| Formula | Symmetry | Case | observed | Method | Remark | Result |
|---|---|---|---|---|---|---|
| C16H8O3 | P-1 | - | - | r2SCAN+rVV10 | - | ΔE(VB1–VB2) 0.00 eV |
| Sc8In | I4/mmm | - | - | r2SCAN+SOC | - | D(E) averaged from about 0.4 eV below to about 0.4 eV above EF 1.568 states/eV per atom |
| BaTe2(101)/ZnGa2Se4(100) interface | - | - | - | r2SCAN+rVV10 with HSE06 band edges | - | VBM of BaTe2 relative to ZnGa2Se4 1.07 eV; CBM of BaTe2 relative to ZnGa2Se4 -0.279 eV |
| CaHfO3 | R-3c | - | CaHfO3 (Pnma): formation enthalpy -433 kcal/mol (298 K) | r²SCAN | - | enthalpy of formation -3.6 eV atom⁻¹ |
| Rb2PbNiF6 | Fm-3m | - | - | r2SCAN+U | - | 4p-projected electron count per Rb site in the occupied bands 6.0; normalized first moment of the occupied Rb 4p projected density of states about the VBM -9.33 eV; 6s-projected electron count per Pb site in the occupied bands 1.9; normalized first moment of the occupied Pb 6s projected density of states about the VBM -4.97 eV; 6p-projected electron count per Pb site in the occupied bands 0.7; normalized first moment of the occupied Pb 6p projected density of states about the VBM -4.24 eV |
| HfZrO4 | Pc | Sr on Hf's site next to Y on Hf's site, an ordered alloy | - | PBE0 | the host may rearrange around Sr_Hf–Y_Hf(+1) | (0/+) CTL above the VBM 1.04 eV |
| Sm2ErYP4 | P2/m, no. 10 | Er and Y on each other's sites, charge: 0 | - | r²SCAN | - | close anti-site pair energy 0.00 eV |
| RuSeS | P213 | (201) surface | - | r²SCAN | - | surface energy γ 1.4 J m⁻² |
| palladium tetrafluoride | Fdd2, no. 43 | holes | - | r2SCAN + spin-orbit coupling | The undoped crystal's own electrons and holes change the coefficient by 10 μV/K or more up to 10¹⁹ per cm³ at 900 K, and the second set's often at heavier doping and lower temperature too. Those values hang on the gap, and on giving electrons and holes the same relaxation time. r2SCAN usually makes a gap too narrow. HSE06 gives these bands a gap of 2.97 eV; The holes are so heavy that they may hop rather than move in bands, which the calculation assumes | S (300 K, doping 1e+18 cm⁻³) 778 uV/K; S (300 K, doping 1e+19 cm⁻³) 580 uV/K; S (300 K, doping 1e+20 cm⁻³) 383 uV/K; S (300 K, doping 1e+21 cm⁻³) 196 uV/K |
| URuSn | P-62m, no. 189 | - | - | r²SCAN | - | intraband plasma frequency 0.79 eV; rms Fermi velocity ⟨v_F²⟩^(1/2) 1.04 ×10⁵ m/s; electrical resistivity times electron MFP 92.7 ×10⁻¹⁶ Ω m²; lowest free-carrier plasma energy 0.74 eV; largest principal value of ωp 0.88 eV; resistivity scaling figure of merit ρλ for the best axis 89.1 ×10⁻¹⁶ Ω m² |
| YAu2Si | Pnma, no. 62 | - | - | r²SCAN | - | volume-normalised absorption cross-section of a small spherical particle in water over 400–700 nm 13 μm²/μm³; volume-normalised absorption cross-section of a small spherical particle in water over 700–1350 nm 4.8 μm²/μm³ |
| CaSc2TiO6 | R3, no. 146 | substitutional Zr on the Sc site, site at 0 0 0.22, multiplicity 3, Wyckoff letter a | - | r2SCAN with HSE06 band edges | further charges may be stable | number of unpaired electrons per defect of charge +1 0.00; number of unpaired electrons per defect of charge 0 1 |
| HgZn2Se3 | Cc, no. 9 | holes | - | HSE06 + spin-orbit coupling | - | S (600 K, doping 1e+18 cm⁻³) 595 uV/K; S (600 K, doping 1e+19 cm⁻³) 398 uV/K; S (600 K, doping 1e+20 cm⁻³) 213 uV/K; S (600 K, doping 1e+21 cm⁻³) 83 uV/K |
| LaCo2Ga2 | I4/mmm, no. 139 | - | - | r²SCAN | - | first-neighbor distance r(Co–Ga) 2.39 Å; first-neighbor distance r(La–Co) 3.26 Å |
| Ca2YZn4Si4 | Immm, no. 71 | - | - | r²SCAN | - | stiffness matrix element C11 129 GPa; stiffness matrix element C12 30.6 GPa; stiffness matrix element C13 37.0 GPa; stiffness matrix element C22 173 GPa; stiffness matrix element C23 47.7 GPa; stiffness matrix element C33 177 GPa |
| LaAgZnAs2 | P3m1, no. 156 | - | - | r2SCAN + spin-orbit coupling | - | r2SCAN+SOC band gap 0.50 eV |
| Bi2SbGaTe6 | R3m, no. 160 | - | - | r2SCAN+D3(BJ) | - | a-axis length 4.267 Å; lattice parameter c 61.56 Å; density ρ 7.058 g/cm^3; average distance from each atom to its closest neighbor 2.998 Å |
| RbK3Na2Sb2 | P3m1, no. 156 | - | - | r2SCAN+SOC | - | enthalpy of formation -0.6 eV atom⁻¹ |
| CaCd2Sb2 | P-3m1, no. 164 | - | - | r2SCAN+rVV10 | - | hole effective mass in the ab plane 0.25 m₀; m*h,∥c 0.47 m₀ |
| ZrTeHBr | R3m | - | - | HSE06+D3(BJ) | - | enthalpy of formation -1.2 eV atom⁻¹ |
| Ba2CoTeO6 | C2/m | - | - | HSE06 | - | calculated smallest direct band-gap energy Eg,dir 3.37 eV; calculated Eg^SOC 3.37 eV |
| Sr2CaAl2P4 | C2/m, no. 12 | - | - | r²SCAN | - | effective mass of holes at 9° to the ab-plane normal 0.37 m₀; b-axis hole effective mass 0.96 m₀; m* of holes at 9° from the a-axis 1.1 m₀ |
| Y2Sc6C | Fm-3m | - | - | LDA | - | calculated E_gap 0.0 eV |
| MgZn2Hg2Se2Te3 | P1, no. 1 | - | - | SOGGA11-X | - | calculated E_gap 2.7 eV |